Crystal & Space group & Case & Theory & Remark & Result \\
\hline
CdSnCl₄ & P2/m, #10 & - & r²SCAN+rVV10 & - & mean atomic volume 27 Å³/atom \\
Rb₂B₁₂H₁₂ & Fm3̄, #202 & 300 K & DFT (r2SCAN) & - & median phonon mean free path for heat conduction 12 nm; median phonon group velocity (heat-carrying modes) 1.9 km/s \\
ordered AgCu₂TaTe₀.₅Se₃.₅ & Cm, #8 & - & r²SCAN+rVV10 & - & K0 34 GPa \\
LaCoAsN & P4/nmm, #129 & - & DFT (r2SCAN) & - & g(EF) 0.38 per eV per atom \\
CsLiNpCl6 & P-31c & - & r²SCAN+U & - & saturation magnetization 0.11 T \\
CuHfSnO5 & P1 & - & r²SCAN+rVV10 & - & formation energy per atom -2.3 eV atom⁻¹ \\
HfMn₂B₂ & I4/mmm, #139 & - & DFT (r2SCAN) & - & absorptive part of the interband relative permittivity at 0.5 eV 25; absorptive part of the interband relative permittivity at 0.75 eV 26; absorptive part of the interband relative permittivity at 1 eV 41; absorptive part of the interband relative permittivity at 1.25 eV 25; absorptive part of the interband relative permittivity at 1.5 eV 24; absorptive part of the interband relative permittivity at 2 eV 27 \\
FeOsTe₄ & P2/m, #10 & - & hybrid DFT (HSE06) & - & calculated VBM–CBM gap 0.9 eV \\
ordered Hf₀.₂Zr₀.₈Co & P4/mmm, #123 & scandium dopant on a zirconium site (Sc_Zr) (site 1 of 2), 1/16 substitution & DFT (PBEsol) & - & lattice parameter a 3.141 Å; unit-cell parameter c 15.63 Å; ⟨dNN⟩ (dopant site, 8-fold coordination) 2.737 Å; relative change in volume per atom -0.138 % \\
MnNi4Pt5 & Pmmm & - & DFT (r2SCAN) & - & g(EF) 0.91 per eV per atom \\
zinc indium oxide glass (Zn₀.₆₆In₀.₃₄O₁.₁₇) & - & - & r²SCAN+rVV10 & a learned potential made the glass & harmonic vibrational heat capacity per unit mass at 100 K 0.207 J/(g K); harmonic vibrational heat capacity per unit mass at 150 K 0.292 J/(g K); harmonic vibrational heat capacity per unit mass at 200 K 0.356 J/(g K); harmonic vibrational heat capacity per unit mass at 250 K 0.401 J/(g K); harmonic vibrational heat capacity per unit mass at 300 K 0.433 J/(g K); harmonic vibrational heat capacity per unit mass at 400 K 0.472 J/(g K) \\
CaLa₂Zn & P4/mmm, #123 & - & DFT (PBEsol) & - & density of states within about 0.4 eV of the Fermi energy 1.225 states/eV per atom \\